With HSE06 with spin–orbit coupling, we obtain for holes in the valence band of Bi4Ta2O11 (P-1, No. 2) a Seebeck coefficient at 300 K (doping 1e+18 per cm³) of 708 μV/K, a Seebeck coefficient at 300 K (doping 1e+19 per cm³) of 510 μV/K, a Seebeck coefficient at 300 K (doping 1e+20 per cm³) of 311 μV/K and a Seebeck coefficient at 300 K (doping 1e+21 per cm³) of 110 μV/K. With HSE06 with spin–orbit coupling, we obtain for free carriers (electrons) in K2AgTaS4 (Fddd, No. 70) a Seebeck coefficient at 300 K (doping 1e+18 per cm³) of -652 μV/K, a Seebeck coefficient at 300 K (doping 1e+19 per cm³) of -454 μV/K, a Seebeck coefficient at 300 K (doping 1e+20 per cm³) of -265 μV/K and a Seebeck coefficient at 300 K (doping 1e+21 per cm³) of -104 μV/K.